{"formula": "rhombohedral Y5Zr3N8", "sg": "No. 166", "xc": "phonons alone in r2SCAN, at 300 K", "mean free path of electrons at 300 K in r2SCAN [nm]": 9.9}